Computed values

LaCo2Ga2B (P4/mmm) by r²SCAN+SOC -> total magnetic moment per atom 0.29 Bohr magnetons per atom
tetragonal BaPtAl3 (I4mm) by r2SCAN meta-GGA -> shear modulus 37.1 GPa, Young's modulus E 95.3 GPa, lateral contraction ratio ν 0.28, calculated density 6.18 g cm⁻³, B 73.0 GPa, AU 0.38